Simulation summary

[r2SCAN meta-GGA] Sc3S4 in C2/m, No. 12: shortest bond length from Sc to its first coordination sphere = 2.544 Å, longest Sc bond length in the first coordination shell = 2.632 Å